Computed values

Q: What does HSE give for Ba3Tm2ReO9 (P-3m1) (remark: 4f levels left out)?
A: The theoretical Eg (direct) is 1.40 eV.

Task: estimate the GGA-PBEsol result for Li2ZnIn2Se4S (Cm, monoclinic).
Answer: lowest zone-center optical phonon frequency (negative if imaginary) 35.50 cm^-1

Task: estimate the r²SCAN+rVV10 result for Na2Sr3Br8 (C2/m, monoclinic).
Answer: energy above the hull (EAH) 72 meV atom⁻¹, crystal binding energy relative to isolated atoms 3.69 eV per atom and density ρ 3.46 g/cm^3

Q: What does r²SCAN give for the (1 1 0) BaLaAlTiO6 surface (F-43m, cubic)?
A: The specific surface energy is 1.32 J m⁻².

Task: estimate the DD-RSH-CAM result for Hg on Cd's site in Hg3CdS4 (Pmn21) (remark: further charges may be stable).
Answer: (2+/0) level relative to the valence band maximum 0.13 eV and (2+/0) level's depth below the conduction band minimum 0.99 eV

Task: estimate the HSE06+SOC result for electrons in In2AlF9 (P321).
Answer: S (600 K, doping 1e+18 cm⁻³) -498 μV/K, S (600 K, doping 1e+19 cm⁻³) -302 μV/K and S (600 K, doping 1e+20 cm⁻³) -127 μV/K

Q: What does r²SCAN give for PaRuPH (P4/nmm, tetragonal)?
A: The unscreened intraband plasma energy is 3.32 eV, the minimum Drude plasma frequency over polarization directions is 2.80 eV, the position of the lowest plasmon resonance is 18.20 eV, the solar absorptance of an opaque sample is 50 %, the VLT (10 nm film) is 24 % and the width of the energy range where the principal components of Re ε differ in sign is 0.00 eV.

Q: What does r²SCAN shifted to the HSE06 gap give for SrAl2P2 (P6_3/mmc, hexagonal)?
A: The refractive index for 589 nm light polarised normal to the c axis is 3.34 and the n (E ∥ c, λ = 589 nm) is 4.08.

Q: What does r²SCAN with HSE06 band edges give for a Si-on-Zr antisite defect (Si_Zr) in wadeite (K2ZrSi3O9)?
A: The zero-phonon line (ZPL) for electron capture at q = +1 is 5.27 eV, the Franck-Condon shift dFC for capture of an electron by a center of charge +1 is 1.75 eV, the mean phonon energy of the q → q − 1 electron-capture transition with q = +1 is 86 meV, the lower-bound Huang-Rhys factor for capture of an electron by the defect with charge +1 is 20.5, the configuration-coordinate crossing-point barrier for electron capture by the +1 charge state is 1.76 eV and the luminescence peak if a centre of charge +1 captures an electron radiatively is 3.51 eV.

Task: estimate the r²SCAN result for B5As2Sb3 (Imm2, orthorhombic) (remark: without LO-TO splitting).
Answer: highest optical phonon frequency at Γ 665 cm^-1

Q: What does r²SCAN give for Sc3AuAl3Ge2 (P-62m)?
A: The principal EFG component Vzz at the Sc site is 0.30 ×10²¹ V/m², the asymmetry parameter of the electric field gradient at Sc is 0.36, the Sc quadrupolar coupling constant CQ (absolute value) is 1.59 MHz, the max. NQR freq. (Sc) is 0.336 MHz, the principal EFG component Vzz at the Al site is -0.72 ×10²¹ V/m² and the asymmetry parameter of the electric field gradient at Al is 0.05.

Task: estimate the GGA-PBEsol result for La2C2N4IBr (Pm).
Answer: electron effective mass 1.55 m₀

Task: estimate the r²SCAN result for MoSi (Cmcm, orthorhombic).
Answer: imaginary part of the interband dielectric function at 0.5 eV 36, imaginary part of the interband dielectric function at 0.75 eV 25, imaginary part of the interband dielectric function at 1 eV 20, imaginary part of the interband dielectric function at 1.25 eV 18, imaginary part of the interband dielectric function at 1.5 eV 18 and imaginary part of the interband dielectric function at 2 eV 20

Task: estimate the r²SCAN+U result for PuOBr (P4/nmm).
Answer: m(Pu) 4.34 Bohr magnetons and m(O) -0.04 Bohr magnetons

Q: What does r²SCAN+U+rVV10 give for CeFeI6 (P-31m, trigonal)?
A: The principal EFG component Vzz at the Fe site is -18.8 ×10²¹ V/m², the asymmetry parameter of the electric field gradient at Fe is 0.00, the principal EFG component Vzz at the I site is 20.0 ×10²¹ V/m², the asymmetry parameter of the electric field gradient at I is 0.94, the I quadrupolar coupling constant CQ (absolute value) is 333 MHz and the max. NQR freq. (I) is 88.9 MHz.

Task: estimate the r²SCAN result for GdPd2In (Fm-3m, cubic).
Answer: DOS(EF) 0.52 per eV per atom